DFT results

compound & symmetry & functional & result \\
\hline
cubic ZrIrCuIn & F-43m & SCAN & DOS within ~0.2 eV of EF 0.648 states/eV per atom; average Fermi velocity 4.038 10⁵ m/s \\
cubic Sc3InN(110) deposited on tetragonal CoPt(100) & - & r2SCAN+rVV10 & work of separation W_sep 4.28 J m-2; shortest film–substrate distance 2.39 angstrom; ΔΦ (Sc3InN relative to CoPt) -1.87 eV \\
tetragonal LaY4Cu & P4/mmm & SevenNet-0 (machine-learned potential) & lowest zone-center optical phonon frequency (negative if imaginary) 28.17 cm^-1 \\
orthorhombic Rb2AgBr3Cl & Amm2 & r2SCAN+rVV10 shifted to the HSE06 gap & theoretical offset of the absorption onset above the band gap 0.09 eV; photon energy at which the direct absorption coefficient reaches 10 μm⁻¹ 1.38 eV; direct-transition absorption coefficient α(589 nm) 0.00 per μm; limiting efficiency of a 0.5-micrometre-thick solar cell based on the direct absorption spectrum 21.9 % \\